Within r2SCAN, MnPdRhO6 (space group P-31c) is found to have a theoretical band gap of 0.00 eV. Within r2SCAN with spin–orbit coupling, Sr2ThS4 (space group Pbam) is found to have a valence spin splitting of 0.00 meV, a valence spin splitting coefficient α of 0.00 eV Å, a conduction spin splitting of 0.00 meV and a conduction spin splitting coefficient α of 0.00 eV Å. La2O2Se (space group P63/mmc) (at 600 K) was studied in r2SCAN, where its frequency below which heat is carried in 100 nm grains (50%) equals 79 cm-1 and its frequency below which heat is carried in 100 nm grains (90%) equals 133 cm-1. Within r2SCAN with HSE06 band edges, Ag_i in Ag2Mo2O7 (space group P-1) (remark: further charges may be stable) is found to have a transition level above valence band (+1/0) of 2.60 eV and a transition level below conduction band (+1/0) of 0.48 eV. InGaCr2O6 (space group R3) was studied in r2SCAN+U and HSE06, where its elastic constant (C11) equals 373 GPa, its elastic constant (C12) equals 171 GPa, its elastic constant (C13) equals 145 GPa, its elastic constant (C33) equals 302 GPa, its elastic constant (C44) equals 110 GPa and its elastic constant (C14) equals -1.9 GPa. Within r2SCAN with spin–orbit coupling, MnPtCu4 (space group C2/m) is found to have a magnetic anisotropy constant of 0.58 MJ/m³ and a magnetic anisotropy energy of 0.28 meV per magnetic atom. Rb2Se3 (space group Cmc2_1) was studied in r2SCAN and r2SCAN+rVV10 (remark: signs depend on the cell's orientation), where its ions' part of the Pockels coefficient (r33) equals 3.73 pm/V, its ions' part of the Pockels coefficient (r51) equals 3.49 pm/V, its ions' part of the Pockels coefficient (r13) equals 3.76 pm/V, its ions' part of the Pockels coefficient (r42) equals 1.07 pm/V and its ions' part of the Pockels coefficient (r23) equals 0.29 pm/V. Sr3Ca2Pt2 (space group C2/m) was studied in r2SCAN, where its states at the Fermi level equals 0.32 per eV per atom. SrLaIr (space group P3m1) was studied in r2SCAN+rVV10, where its theoretical band gap equals 0.00 eV. Within r2SCAN, Au3ScO6 (space group P-1) is found to have a bulk modulus of 119 GPa. Within HSEsol, CoPd5 (space group P-62m) is found to have a magnetic moment of 0.67 μB per atom. Within HSE06, BiZrSbO6 (space group P-31c) is found to have an electronic permittivity of 4.57, a refractive index of 2.14, a birefringence of 0.077, a reflectance below the gap of 0.131 and an electronic polarisability of 16.3 Å³ per formula unit. ZrRhBi (space group F-43m) was studied in r2SCAN with spin–orbit coupling (remark: The undoped crystal's own electrons and holes change the coefficient by 10 μV/K or more up to 10¹⁸ per cm³ at 900 K, and the second set's often at heavier doping and lower temperature too. Those values hang on the gap, and on giving electrons and holes the same relaxation time. HSE06 gives these bands a gap of 1.25 eV), where its undoped conductivity over relaxation time (600 K) equals 0.00044 ×10¹⁸ per Ω m s and its undoped conductivity over relaxation time (900 K) equals 0.025 ×10¹⁸ per Ω m s. Ag3Cu2PuO6 (space group C2/m) was studied in r2SCAN+U, where its sizes of spin moments (with spin-orbit coupling, Cu) equals 0.64 μB, its sizes of spin moments (with spin-orbit coupling, Pu) equals 2.69 μB and its sizes of spin moments (with spin-orbit coupling, O) equals 0.15 μB. SnBiAs3S7 (space group Cm) was studied in LC-ωPBE (remark: doubtful: it includes the strain energy of another functional's geometry), where its energy of mixing from SnBi4S7 and SnAs4S7 in the Cm structure equals -1013 meV/atom. Within r2SCAN with HSE06 band edges, N on O's site in NaRhZrO4 (space group Imma) (site 8h at 0 0.05 0.25) is found to have a zero phonon line (hole capture at charge -1) of 1.80 eV. Ti3CrMn4 (space group P4/mmm) was studied in r2SCAN, where its formation energy equals -0.10 eV per atom. Mn_Li in β-Li3PO4 (space group Pmn2_1) was studied in DD-RSH-CAM, where its transition level above valence band (+2/+1) equals 1.90 eV, its transition level below conduction band (+2/+1) equals 9.04 eV, its transition level above valence band (+1/-1) equals 8.51 eV, its transition level below conduction band (+1/-1) equals 2.43 eV, its transition level above valence band (-1/-2) equals 10.49 eV and its transition level below conduction band (-1/-2) equals 0.45 eV. Within r2SCAN+D3(BJ), Ti3S5Te (space group P31m) (at the lattice parameters of Hf3S5Te) is found to have a theoretical smallest direct gap of 0.513 eV. Within rev-vdW-DF2, W2S2SeTe (space group P3m1) ((0001) biaxial strain, ε = -3%) is found to have a volume of 19.3 Å³ per atom. Within r2SCAN, Mg2Pt5ZnSi2 (space group P4/mbm) is found to have a states at Fermi level with spin-orbit coupling of 0.39 per eV per atom and a cohesive energy with spin-orbit coupling of 4.66 eV/atom. Ni_Sr in BaSr2O3 (space group P-3m1) (growth conditions most conducive to defect formation) was studied in r2SCAN with HSE06 band edges, where its formation energy with Fermi level in mid gap equals 1.85 eV. C9H10Br3NO (space group P-1) was studied in r2SCAN+rVV10, where its electron mass (at 19° from [01−1]) equals 2.0 m_e, its electron mass (at 25° from b) equals 3.7 m_e and its electron mass (at 18° from a) equals 8.0 m_e. Within r2SCAN with spin–orbit coupling, Rb4ICl3 (space group I4/mmm) is found to have a valence spin splitting of 0.00 meV, a valence spin splitting coefficient α of 0.00 eV Å, a conduction spin splitting of 0.00 meV and a conduction spin splitting coefficient α of 0.00 eV Å. Within r2SCAN, the 121Sb Mössbauer spectrum of CeAcSbO2 (space group I4mm) is found to have an isomer shift against InSb (Sb) of 0.14 mm/s, a quadrupole coupling (Sb) of 9.30 mm/s, a field gradient Vzz (Sb) of -21.2 ×10²¹ V/m² and a field gradient's asymmetry (Sb) of 0.22. TlSnVBr6 (space group P312) was studied in r2SCAN+U+rVV10, where its nearest neighbours (V–Br) equals 2.61 Å, its nearest neighbours (Sn–Br) equals 2.81 Å and its nearest neighbours (Tl–Br) equals 3.24 Å. La2O2(CO3) (space group C2/c) was studied in r2SCAN, where its electron effective mass equals 1.50 electron masses. Al_S in chalcopyrite AgAlS2 was studied in r2SCAN with HSE06 band edges (remark: further charges may be stable), where its emission width at 300 K (hole capture at charge 0) equals 0.33 eV. KSc2NbO6 (space group C2/m) was studied in DD-RSH-CAM, where its theoretical band gap equals 6.35 eV. Ba3IrO5 (space group Immm) was studied in r2SCAN, where its energy above hull equals 21 meV/atom, its cohesive energy equals 5.32 eV/atom, its density equals 7.57 g/cm³ and its formation energy with spin-orbit coupling equals -2.288 eV/atom. VPN3 (space group Amm2) was studied in r2SCAN, where its Curie temperature equals 114 K, its mean field temperature equals 372 K, its Curie Weiss temperature equals 372 K and its magnon bandwidth equals 586 meV. Within HSE06 with spin–orbit coupling, negative charge carriers (e⁻) in koettigite (Zn3(AsO4)2·8H2O) is found to have a Seebeck coefficient at 300 K (doping 1e+18 per cm³) of -388 μV/K, a Seebeck coefficient at 300 K (doping 1e+19 per cm³) of -198 μV/K and a Seebeck coefficient at 300 K (doping 1e+20 per cm³) of -60 μV/K.